When BaSrGe4 (Immm) is calculated with DFT-r2SCAN, the average interband contribution to Im(ε) in the 800–2500 nm range is 24.
When La2Au4ZnGe3 (P-4m2) is calculated with DFT-r2SCAN, the average interband contribution to Im(ε) in the 800–2500 nm range is 30.
When Zr4PdZn3 (P4/mmm) is calculated with DFT-r2SCAN, the average interband contribution to Im(ε) in the 800–2500 nm range is 39.
When Sc6BiAs2P3 (C2/m) is calculated with DFT-r2SCAN, the average interband contribution to Im(ε) in the 800–2500 nm range is 11.
When Ag8Ge (I4/mmm) is calculated with DFT-r2SCAN, the average interband contribution to Im(ε) in the 800–2500 nm range is 60.
When Mg2Pd3Pt4 (C2/m) is calculated with DFT-r2SCAN, the average interband contribution to Im(ε) in the 800–2500 nm range is 54.
We ran DFT-r2SCAN on ScTiAl6 (P-6m2) and found that its average interband contribution to Im(ε) in the 800–2500 nm range is 40.
When Co4Pt5 (I4/mmm) is calculated with DFT-r2SCAN, the average interband contribution to Im(ε) in the 800–2500 nm range is 75.
We ran DFT-r2SCAN on NbPd2Pt9 (P4/mmm) and found that its average interband contribution to Im(ε) in the 800–2500 nm range is 78.
When Ti2Ni4Ga3 (C2/m) is calculated with DFT-r2SCAN, the average interband contribution to Im(ε) in the 800–2500 nm range is 28.
We ran DFT-r2SCAN on ScHfN (P3m1) and found that its average interband contribution to Im(ε) in the 800–2500 nm range is 20.
We ran DFT-r2SCAN on nickel monosilicide (NiSi) (Pmmn) and found that its average interband contribution to Im(ε) in the 800–2500 nm range is 21.
We ran DFT-r2SCAN on Hf2CrRh (P4/mmm) and found that its average interband contribution to Im(ε) in the 800–2500 nm range is 41.
When Zr2Ni2In (Cmmm) is calculated with DFT-r2SCAN, the average interband contribution to Im(ε) in the 800–2500 nm range is 32.
We ran r2SCAN+rVV10 on La3RuTe2 (I4/mmm) and found that its average interband contribution to Im(ε) in the 800–2500 nm range is 7.6.
We ran DFT-r2SCAN on ZrCu3Al2 (P6/mmm) and found that its average interband contribution to Im(ε) in the 800–2500 nm range is 36.